First-principles data

[DFT-r2SCAN] tetragonal La2 O1 [P4/mmm, #123]: net magnetic moment = 0.00 μB/formula unit
[DFT-r2SCAN] rhombohedral Be1 Br3 Rb1 [R3m, #160]: total magnetic moment = 0.00 μB per formula unit
[r2SCAN+rVV10] Tl2CuPdCl6 [P21/m] (remark: the magnetic order is undecided): magnetic moment per formula unit = 1.0 μB
[MVS] tetragonal Al3 Mn1 [P4₂/mnm, #136] (remark: other calculations of this phase find no net moment): total spin moment = 1.00 μB/formula unit
[DFT-r2SCAN] trigonal Li₂ZrN₂ (lithium zirconium nitride) [P-3m1, #164]: total magnetic moment = 0.00 μB per formula unit
[DFT-PBE] cubic Al1 Cr4 Cu1 Te8 [F-43m, #216] (remark: other calculations of this phase find no net moment): magnetic moment = 11.95 μB per formula unit
[DFT-PBE] orthorhombic Al2 Co2 La5 Sn1 [Cmcm, #63]: net magnetic moment = 0.00 μB per formula unit
[vdW-DF3-opt2] chromite (FeCr₂O₄): net magnetic moment = 1.00 μB per formula unit
[DFT-PBEsol] D03 Fe₃Ga: total magnetic moment = 5.94 μB per formula unit
[DFT-r2SCAN] rhombohedral Ge2 Si1 Sn1 [R3m, #160]: magnetic moment = 0.00 μB per formula unit
[vdW-DF2] orthorhombic As1 Ce1 Rh1 [Pnma, #62] (remark: in its own antiferromagnetic order): net magnetic moment = 0.00 μB per formula unit
[DFT-r2SCAN] LiReN2 [P63/mmc]: total spin moment = 0.00 μB/formula unit